{"formula": "ordered WS0.75Se1.25", "sg": "P3m1", "case": "+2.4% biaxial strain in the (0001) plane, other dimensions held", "xc": "GFN1-xTB (tight binding)", "remark": "doubtful: it relaxed to a cell whose proportions differ from the given one's by over 8%", "theoretical smallest valence-to-conduction band gap at the same k-point [eV]": 0.373}
{"formula": "NiMgGe", "sg": "Pnma", "xc": "r²SCAN", "high-energy cut-off of the phonon spectrum [meV]": 38}
{"formula": "Co2MnO5(OH)", "sg": "Cm", "case": "(20-1) surface", "xc": "r2SCAN+rVV10", "E_surf [J/m2]": 1.2}
{"formula": "Co2AlNb", "sg": "Amm2", "xc": "PBEsol", "volume [Å^3/atom]": 13}
{"formula": "In0.625Ga0.375As0.875Sb0.125/In0.375Al0.375Ga0.25As0.3125Sb0.6875 on In0.625Al0.375As(001)", "xc": "HSE06 with spin–orbit coupling", "conduction band offset of the second layer with respect to the first layer [eV]": 0.845, "valence band offset of the first layer with respect to the second layer [eV]": -0.329, "theoretical band gap of the first layer [eV]": 0.337, "theoretical band gap of the second layer [eV]": 0.853}
{"formula": "RaGa2H6", "sg": "R3m", "xc": "PET-MAD-S 1.6+D3(BJ) (machine-learned potential)", "softest optical mode frequency at q = 0 (negative if unstable) [cm-1]": 65.82}
{"formula": "NaZnPO4", "sg": "P21/c", "case": "Mn on Zn's site, in the growth that favours it most", "xc": "r2SCAN with HSE06 band edges", "E_form at the VBM (q = +2) [eV]": -1.81, "E_form at the VBM (q = +1) [eV]": -1.61}
{"formula": "RuSrN", "sg": "P42/mmc", "xc": "PBEsol", "theoretical band-gap energy [eV]": 0.0}
{"formula": "cubic perovskite HgCsF3", "xc": "r²SCAN", "convex hull distance ΔE_hull [meV per atom]": 0.0, "cohesive energy E_c [eV/atom]": 2.96, "volumetric mass density [g cm⁻³]": 6.72, "heat of formation with spin-orbit effects included [eV/atom]": -2.191}
{"formula": "ordered Zn2Ga0.5Al0.5", "sg": "F-43m", "xc": "r²SCAN", "volume [Å^3/atom]": 16}
{"formula": "Pd3SrP", "sg": "Cm", "xc": "r²SCAN", "closest Pd–P contact distance [angstrom]": 2.31, "closest Sr–Pd contact distance [angstrom]": 3.06}
{"formula": "Zn4AuRh3", "sg": "Pmmm", "xc": "r²SCAN", "elastic constant C11 [GPa]": 226, "elastic constant C12 [GPa]": 155, "elastic constant C13 [GPa]": 151, "elastic constant C22 [GPa]": 292, "elastic constant C23 [GPa]": 106, "elastic constant C33 [GPa]": 287}
{"formula": "2H-WS2", "sg": "P63/mmc", "case": "interstitial C", "xc": "DD-RSH-CAM", "ZPL energy for electron capture by the 0 charge state [eV]": 0.82, "relaxation energy for electron capture in charge state 0 [eV]": 0.49, "mean energy of the phonons coupled to electron capture by a center of charge 0 [meV]": 26, "lower bound on the HR factor for electron capture at charge 0": 18.6, "classical barrier for electron capture by multiphonon emission at a center of charge 0 [eV]": 0.06}
{"formula": "C19H15NO5", "sg": "P-1", "xc": "r2SCAN+rVV10", "Bader volume averaged over C sites [Å³]": 9.7, "Bader volume averaged over H sites [Å³]": 6.3, "Bader volume averaged over O sites [Å³]": 15.9, "Bader volume averaged over N sites [Å³]": 11.1}
{"formula": "Pm-3m Sc3InN(100) on I4/mmm Sr4As2O(001)", "xc": "r2SCAN+rVV10", "remark": "this method failed a lab check: work of separation", "interfacial work of separation [J/m2]": 0.792}
{"formula": "Pb2Sn2GeSTe4", "sg": "Imm2", "case": "-0.5% biaxial strain in the (001) plane", "xc": "r²SCAN", "volume [Å^3/atom]": 31}
{"formula": "ordered In0.5Al0.5Te", "sg": "C2/m", "xc": "GAM", "remark": "doubtful: it relaxed to a cell whose proportions differ from the given one's by over 8%", "volume [Å^3/atom]": 32}
{"formula": "CdZn3O4", "sg": "Pmn21", "case": "Cd on Zn's site, site 4b at 0.25 0.34 0.5, in the growth that favours it most", "xc": "r2SCAN with HSE06 band edges", "E_form at the VBM (q = 0) [eV]": 0.37}
{"formula": "Pt7ScBa2As3", "sg": "I-4m2", "xc": "r²SCAN", "real part of the dielectric function at 633 nm": -0.35, "imaginary part of the dielectric constant at a wavelength of 633 nm": 16}
{"formula": "Ag3MgBa4", "sg": "Pmm2", "xc": "r²SCAN", "elastic constant C44 [GPa]": 9.6, "elastic constant C55 [GPa]": 10.6, "elastic constant C66 [GPa]": 11.1}
{"formula": "MoTiSi", "sg": "P4/nmm", "xc": "HSE06", "volume [Å^3/atom]": 15}
{"formula": "CuAgGe2Te4", "sg": "Fmm2", "xc": "r2SCAN+rVV10", "incompressibility [GPa]": 39}
{"formula": "Ag2Fe3HfAs4", "sg": "P21/m", "xc": "r2SCAN+rVV10", "volumetric mass density [g cm⁻³]": 8.31, "energy above the convex hull of competing phases [meV per atom]": 137, "cohesive energy E_c [eV/atom]": 4.19, "DOS at the Fermi level [per eV per atom]": 0.46}
{"formula": "BaMgO2", "sg": "Pnma", "case": "(010) surface, 6.9 Å film", "xc": "r²SCAN", "remark": "doubtful: it includes the strain energy of another functional's geometry", "E_surf [J/m2]": 0.9}